First-principles data

According to DFT (r2SCAN), Ir3RuLa2Si4 (#115) has a formation energy of -1.09 eV per atom.
At the r²SCAN+rVV10 level, C12H10O4 (#2) shows a formation energy of -0.32 eV per atom.
According to optB86b-vdW, Cu3NiZr4 (#123) has a formation energy of -0.19 eV per atom.
According to r²SCAN+U, Cu2O3 (R-3c) has a formation energy of -0.48 eV per atom.